DFT results

We ran self-consistent phonons (a learned potential corrected by r²SCAN+rVV10, on DFT's structure as the potential relaxed it when warm) on SnSi4 (Pnma) (temperature: 300) and found that its vibrational entropy at 300 K by SCPH in a potential corrected to r2SCAN is 118.0 J/(mol K) and its temperature from which it is stable by SCPH in a potential corrected to r2SCAN is 0.0 K.
When Ca3PN (Pnma) (temperature: 300) is calculated with self-consistent phonons (a learned potential corrected by r²SCAN, on DFT's structure as the potential relaxed it when warm), the vibrational entropy at 300 K by SCPH in a potential corrected to r2SCAN is 135.0 J/(mol K) and the temperature from which it is stable by SCPH in a potential corrected to r2SCAN is 0.0 K.
We ran self-consistent phonons (a learned potential corrected by r²SCAN, on DFT's structure as the potential relaxed it when warm) on Ho5Tl3 (P6_3/mcm, #193) (temperature: 300) and found that its vibrational entropy at 300 K by SCPH in a potential corrected to r2SCAN is 412.0 J/(mol K) and its anharmonicity σ, without zero-point motion, at 300 K by SCPH in a potential corrected to r2SCAN is 0.35.
When Ca2SF2 (P-3m1) (temperature: 300) is calculated with self-consistent phonons (a learned potential corrected by r²SCAN, on DFT's structure as the potential relaxed it when warm), the vibrational entropy at 300 K by SCPH in a potential corrected to r2SCAN is 126.5 J/(mol K) and the temperature from which it is stable by SCPH in a potential corrected to r2SCAN is 0.0 K.
We ran self-consistent phonons (a learned potential corrected by r²SCAN+rVV10, on DFT's structure as the potential relaxed it when warm) on K2PtTe2 (Immm) (temperature: 300) and found that its vibrational entropy at 300 K by SCPH in a potential corrected to r2SCAN is 223.0 J/(mol K) and its temperature from which it is stable by SCPH in a potential corrected to r2SCAN is 0.0 K.
We ran self-consistent phonons (a learned potential corrected by r²SCAN, on DFT's structure as the potential relaxed it when warm) on skutterudite Sn3Ir2Se3 (R-3) (temperature: 300) and found that its vibrational entropy at 300 K by SCPH in a potential corrected to r2SCAN is 279.2 J/(mol K), its temperature from which it is stable by SCPH in a potential corrected to r2SCAN is 0.0 K and its anharmonicity σ, without zero-point motion, at 300 K by SCPH in a potential corrected to r2SCAN is 0.15.
We ran self-consistent phonons (a learned potential corrected by r²SCAN, on DFT's structure as the potential relaxed it when warm) on Sr2Y2P3H (R-3m, #166) (temperature: 300) and found that its vibrational entropy at 300 K by SCPH in a potential corrected to r2SCAN is 233.6 J/(mol K) and its temperature from which it is stable by SCPH in a potential corrected to r2SCAN is 0.0 K.
We ran self-consistent phonons (a learned potential corrected by r²SCAN+rVV10, on DFT's structure as the potential relaxed it when warm) on CsAgCl2 (I-4m2, #119) (temperature: 300) and found that its vibrational entropy at 300 K by SCPH in a potential corrected to r2SCAN is 190.4 J/(mol K) and its temperature from which it is stable by SCPH in a potential corrected to r2SCAN is 0.0 K.
In the lab, AgCl (Fm-3m) shows a standard entropy of 96.2 J/(mol K) (chlorargyrite, 298.15 K). When B1 AgCl (temperature: 300) is calculated with self-consistent phonons (a learned potential corrected by r²SCAN+rVV10, on DFT's structure as the potential relaxed it when warm), the vibrational entropy at 300 K by SCPH in a potential corrected to r2SCAN is 92.4 J/(mol K) and the temperature from which it is stable by SCPH in a potential corrected to r2SCAN is 0.0 K.
When hexagonal LiZnSb (P63mc) (temperature: 300) is calculated with self-consistent phonons (a learned potential corrected by r²SCAN+rVV10, on DFT's structure as the potential relaxed it when warm), the vibrational entropy at 300 K by SCPH in a potential corrected to r2SCAN is 105.6 J/(mol K) and the temperature from which it is stable by SCPH in a potential corrected to r2SCAN is 0.0 K.
We ran self-consistent phonons (a learned potential corrected by r²SCAN, on DFT's structure as the potential relaxed it when warm) on ZnSb2O6 (P42/mnm) (temperature: 300) and found that its vibrational entropy at 300 K by SCPH in a potential corrected to r2SCAN is 156.6 J/(mol K), its temperature from which it is stable by SCPH in a potential corrected to r2SCAN is 0.0 K and its anharmonicity σ, without zero-point motion, at 300 K by SCPH in a potential corrected to r2SCAN is 0.17.
We ran self-consistent phonons (a learned potential corrected by r²SCAN, on DFT's structure as the potential relaxed it when warm) on KInAt4 (I-42m, #121) (temperature: 300) and found that its vibrational entropy at 300 K by SCPH in a potential corrected to r2SCAN is 377.4 J/(mol K) and its anharmonicity σ, without zero-point motion, at 300 K by SCPH in a potential corrected to r2SCAN is 0.40.
When Na2ThTi3O9 (P-3c1) (temperature: 300) is calculated with self-consistent phonons (a learned potential corrected by r²SCAN, on DFT's structure as the potential relaxed it when warm), the vibrational entropy at 300 K by SCPH in a potential corrected to r2SCAN is 306 J/(mol K), the temperature from which it is stable by SCPH in a potential corrected to r2SCAN is 0.0 K and the anharmonicity σ, without zero-point motion, at 300 K by SCPH in a potential corrected to r2SCAN is 0.27.